Computed values

| crystal | method | interface energy [J/m^2] |
|---|---|---|
| V₃Si/BP(001) contact | r²SCAN | 1.24 |